Simulation summary

Crystal	Space group	Method	Result
EuIrSi3	I4mm	PBE	unit-cell volume (10 atoms) 177.8 Å³
Cs2KRbAu2P2	Pm, monoclinic	optB88-vdW	unit-cell volume 257.3 Å³; number of atoms in the cell 8
WMnCo6	P-6m2, hexagonal	r2SCAN	unit-cell volume (8 atoms) 91.92 Å³; volume per atom 11.49 Å³
Sn	Pm-3m, cubic	PET-MAD-S 1.6 (machine-learned potential)	unit-cell volume 28.61 Å³; number of atoms in the cell 1
Na2AgTiF8	Cmmm	r2SCAN	unit-cell volume (Z = 2) 332.9 Å³; volume per atom 13.87 Å³
Na4Li2Cu4SiTe7	C2221, orthorhombic	HSEsol	unit-cell volume 1703 Å³; number of atoms in the cell 72
Hg2Cd3Se3Te2	R3m, rhombohedral	r2SCAN	unit-cell volume (hexagonal axes) 948.3 Å³; number of atoms in the cell 30; volume per atom 31.61 Å³
SrAgAl5Ga	P4mm, tetragonal	HSE06	unit-cell volume (8 atoms) 163.1 Å³; volume per atom 20.39 Å³
AgCuWS4	I222, orthorhombic	r2SCAN	unit-cell volume 334.0 Å³; number of formula units Z 2
Hg4SSe2Te	Cm, monoclinic	BLYP	unit-cell volume 540.8 Å³; number of formula units Z 2
Ba2Ti3TaAs4O2	Pmma, orthorhombic	r2SCAN	unit-cell volume 491.3 Å³; number of formula units Z 2
AlBiO4	Cmmm, orthorhombic	HSE06	unit-cell volume (Z = 2) 132.6 Å³
Rb2CaSe2O8	R-3m	OFR2	unit-cell volume (hexagonal axes, Z = 3) 600.0 Å³; volume per atom 15.38 Å³
WMoS3Te	Pm	r2SCAN+D3(BJ)	unit-cell volume 239.7 Å³; number of formula units Z 2; volume per atom 19.98 Å³
Li5CuN2	P6/mmm, hexagonal	HSE06	unit-cell volume 85.68 Å³; number of formula units Z 1
Ca3Ga2	C2/c, monoclinic	r2SCAN	unit-cell volume (Z = 4) 542.6 Å³
InAl3PSb3	R3m	r2SCAN+rVV10	unit-cell volume (hexagonal axes) 676.4 Å³; number of formula units Z 3
CePdSi	P63/mmc	r2SCAN	unit-cell volume (Z = 2) 123.1 Å³
Ca2NF	P-3m1	PBE	unit-cell volume (Z = 1) 64.05 Å³
Ti3CN2	P-3m1, trigonal	PBEsol	unit-cell volume (6 atoms) 56.95 Å³
InSb	P4/mmm, tetragonal	PET-MAD-S 1.6 (machine-learned potential)	unit-cell volume (2 atoms) 57.23 Å³; volume per atom 28.62 Å³
β-Si3N4	-	MACE-MPA-0 (machine-learned potential)	unit-cell volume (Z = 2) 148.2 Å³
Pb3MgS3Se	R3m, rhombohedral	optB88-vdW	unit-cell volume (hexagonal axes, Z = 3) 603.7 Å³
Ca2Ge3O8	R-3m, rhombohedral	r2SCAN	unit-cell volume (hexagonal axes) 455.5 Å³; number of atoms in the cell 39